Calculated properties

## F1 Nb1 O3 Pb1 (space group P2<sub>1</sub>/c, no. 14)
r²SCAN+rVV10 results
net moment: 0.00 μB/formula unit

## F5 Ho1 Pb1 (space group C2/c, no. 15)
HSE06 hybrid DFT results
remark: 4f moments left out
total magnetic moment per formula unit: 0.00 μB

## Ti3VFe8 (space group R3m)
r2SCAN meta-GGA results
total magnetic moment: 12.40 μB per formula unit

## Cd2 Cu1 O6 Zn3 (space group R3, no. 146)
DFT (PBEsol) results
remark: another spin order may be lower
total magnetic moment per formula unit: 1.01 μB

## Ni2 Ru5 Sn4 (space group P3m1, no. 156)
DFT (PBEsol) results
remark: another spin order may be lower
total spin moment: 1.01 μB per formula unit

## Rb2O3 (space group I-43d)
DFT (PBE) results
total spin moment: 1.0 μB/formula unit

## B2 Lu3 Os7 (space group R-3m, no. 166)
DFT (PBE) results
total magnetic moment per formula unit: 0.00 μB

## Bi5 Cd2 Li5 (space group P4mm, no. 99)
r²SCAN+rVV10 results
total magnetic moment: 0.00 μB/formula unit

## Co4 H3 I7 Pd1 Si4 Y8 (space group Cm, no. 8)
r2SCAN meta-GGA results
remark: the magnetic order is undecided
total magnetic moment: 1.52 μB/formula unit

## Ba2 Mo1 N1 Zn1 (space group P4/mmm, no. 123)
r2SCAN meta-GGA results
remark: another spin order may be lower
net magnetic moment: 2.17 μB/formula unit

## Mo1 O3 (space group I23, no. 197)
SCAN results
magnetic moment: 0.00 μB/formula unit

## Bi1 F1 O1 (space group P3<sub>1</sub>21, no. 152)
DFT (PBE) results
magnetic moment per formula unit: 0.00 μB

## Ba1 F4 Li2 (space group I422, no. 97)
r2SCAN meta-GGA results
total spin moment: 0.00 μB/formula unit

## Cd3 Se4 Zn1 (space group P-43m, no. 215)
r2SCAN meta-GGA results
magnetic moment: 0.00 μB/formula unit

## InAl2N3 (space group Cmc21)
r²SCANh results
net moment: 0.00 μB/formula unit

## Co2 O6 Sb1 Ta1 (space group P-3, no. 147)
r²SCAN+U+rVV10 results
total spin moment: 0.00 μB/formula unit